Calculated properties

[r2SCAN] Fe2ZrCP in No. 63: magnetic moment = 0.00 μB per atom
[r²SCAN+rVV10] CdSe2O5 in No. 15: density = 4.96 g/cm³, energy above competing phases = -2 meV/atom, cohesive energy = 3.64 eV/atom